DFT results

r²SCAN gives the (102) surface of LaCu$_2$Ge$_2$ (space group I4/mmm) a work function of 3.38 eV.